Computed values

PBEsol, at 300 K with vibrations predicts that skutterudite ThPt4Ge12 has a V(300 K) from PBEsol including phonons of 18.82 A^3/atom. PBEsol, at 300 K with vibrations predicts that YB2C2 (P4/mbm) has a V(300 K) from PBEsol including phonons of 10.07 A^3/atom.